* ZnGa4P4S (R3m, No. 160): DFT-HSE06 magnetic moment 0.0 μB/atom
* LiPa5Se8 (I-4): DFT-r2SCAN magnetic moment 0.7 μB/atom
* Ni3P (trinickel phosphide), (001) surface slab, about 10 Å thick, with Co for the outermost Ni: DFT-r2SCAN magnetic moment 0.2 μB/atom
* BaEuAsI (R3m, No. 160): r2SCAN+rVV10 magnetic moment 1.8 μB/atom
* Ac3IrC4 (C2/m, No. 12): r2SCAN+rVV10 magnetic moment 0.0 μB/atom
* SiICl2 (P21/c, No. 14): rev-vdW-DF2 magnetic moment 0.0 μB/atom
* ZnZrO3 (zinc zirconate) (R-3, No. 148): DFT-r2SCAN magnetic moment 0.0 μB/atom
* V12Co (R-3m, No. 166): DFT-r2SCAN magnetic moment 0.0 μB/atom
* NaMg2AlS4 (I-42m, No. 121): DFT-r2SCAN magnetic moment 0.0 μB/atom
* TaFeTe2 (P3m1, No. 156), 2D form, 2 layers: TASK magnetic moment 0.2 μB/atom
* UCI (C2/m, No. 12): r2SCAN+rVV10 magnetic moment 0.0 μB/atom
* V2WO8 (P212121, No. 19): r2SCAN+U magnetic moment 0.0 μB/atom
* BaCuF6 (R-3m): DFT-r2SCAN magnetic moment 0.1 μB/atom
* SmPdP(11-20) (P63/mmc, No. 194), 8.3 Å film: DFT-PBEsol magnetic moment 1.8 μB/atom
* Ir2CrAl (P4/mmm, No. 123): DFT-r2SCAN magnetic moment 0.0 μB/atom
* VP4 (vanadium tetraphosphide) (C2/c, No. 15): DFT-r2SCAN magnetic moment 0.0 μB/atom